{"formula": "Fe2WO6", "sg": "Pbcn", "xc": "derived from Berry phases for the Born charges (r2SCAN+U)", "maximum principal-axis Born charge Z* for W [e]": 8.82}